DFT results

crystal & symmetry & theory & remark & total spin moment [μB per formula unit] \\
\hline
orthorhombic lithium samarium germanide (Li$_2$Sm$_2$Ge$_3$) & Cmcm & r2SCAN meta-GGA & 4f moments left out & 0.00 \\